Computed values

Within PBEsol, Mo3N2 in R-3m is found to have a shear elastic modulus of 166 GPa and a Young modulus of 430 GPa.

Within r2SCAN, FeV3As4 in Pm is found to have a nearest-neighbour Fe–As distance of 2.45 Å and a nearest-neighbour V–As distance of 2.46 Å.

Within r2SCAN, Zr5In3S in P63/mcm is found to have a stiffness matrix element C11 of 214 GPa, a stiffness matrix element C12 of 77.1 GPa, a stiffness matrix element C13 of 57.0 GPa, a stiffness matrix element C33 of 197 GPa and a stiffness matrix element C44 of 69.1 GPa.

Within r2SCAN, amorphous Zn54In35W11 oxide (remark: a learned potential made the glass) is found to have a static dielectric constant of 15.3.

Neptunium-237 Mössbauer spectra of Np3NaRb3S8 in R-3m was studied in r2SCAN+rVV10, where its neptunium isomer shift referenced to NpAl2 equals -3 mm/s.

W2Sn3O9 in C2 was studied in r2SCANh, where its magnetic moment per atom equals 0.00 μB per atom.

Within r2SCAN+rVV10, MgK2GeTe4 in I-42m is found to have an effective mass of electrons of 0.38 m_0.

Within r2SCAN, AlIrTiMg in F-43m is found to have a mean atomic volume of 15.0 Å³ per atom.

Within HSE06, brannerite-type V2MgO6 in C2/m is found to have a high-frequency dielectric constant of 4.31, a refraction index of 2.08, a birefringence magnitude of 0.303, an optical reflectivity at photon energies below Eg of 0.123 and a clamped-ion polarisability of 12.7 Å³ per formula unit.

Within GW (G0W0 from HSE06), In substituting for Ta in wolframite-type ScTaO4 in P2/c (1 in 8) is found to have a computed max. energy gap near EF of 3.682 eV and a computed energy separation between the highest filled and lowest empty states of 2.540 eV.

Within r2SCAN+U, PtNiBi2O8 in P2/m is found to have a magnetic moment per atom of 0.00 μB per atom.

V2RhPd6 in C2/m was studied in r2SCAN, where its average Bader volume of V equals 10.0 Å3, its average Bader volume of Rh equals 15.6 Å3 and its average Bader volume of Pd equals 15.7 Å3.